First-principles data

- Mn1 Ni7 [P4/mmm]: r2SCAN total spin moment 8.58 μB/formula unit